Simulation summary

When Rh2TiZrSb2 (Pm, No. 6) is calculated with r²SCAN, the calculated band-gap energy is 1.06 eV.